| crystal | space group | functional | remark | result |
|---|---|---|---|---|
| MnNb2S6 | C2/m | r²SCAN+rVV10 | - | unit-cell volume (18 atoms) 350.3 Å³ |
| MgTaRu₂ intermetallic | P4/mmm | DFT-PBEsol | - | unit-cell volume (4 atoms) 60.45 Å³ |
| W2TiMoS8 | P3m1 | BEEF-vdW | - | unit-cell volume 237.4 Å³; number of formula units Z 1; volume per atom 19.78 Å³ |
| W2S3Se | P3m1 | rev-vdW-DF2 | - | unit-cell volume 112.6 Å³; number of atoms in the cell 6 |
| BaSrLa₂CoTe₂O₁₂ | R3 | r²SCAN+rVV10 | - | unit-cell volume (hexagonal axes) 755.1 Å³; number of formula units Z 3; volume per atom 13.25 Å³ |
| HfZrTi2O8 | Pm | MACE-MPA-0 (machine-learned potential) | - | unit-cell volume 134.7 Å³; number of formula units Z 1; volume per atom 11.23 Å³ |
| Nd₄O₅(O₂)₂ | C2/m | r²SCAN+rVV10 | - | unit-cell volume (Z = 2) 382.2 Å³; volume per atom 14.70 Å³ |
| bismuth telluride (Bi₃Te₄) | R3̄m | rVV10 | - | unit-cell volume (hexagonal axes) 756.6 Å³; number of formula units Z 3; volume per atom 36.03 Å³ |
| C₁₆H₈Br₂As₂O₂ | P2₁/c | HSE06+D3 | doubtful: the cells may differ in a second way, such as a distortion that only some of them made, so their differences needn't come from the stated change | unit-cell volume (60 atoms) 742.5 Å³; volume per atom 12.38 Å³ |
| cesium lead copper fluoride (Cs₃Pb₂CuF₉) | C2/m | DFT-r2SCAN | - | unit-cell volume 582.6 Å³; number of formula units Z 2 |
| zirconium iron silicide (ZrFeSi) | Pnma | DFT-r2SCAN | - | unit-cell volume (12 atoms) 184.9 Å³ |
| lanthanum copper oxyselenide | P4/nmm | DFT-HSE06 | - | unit-cell volume 145.8 Å³; number of atoms in the cell 8 |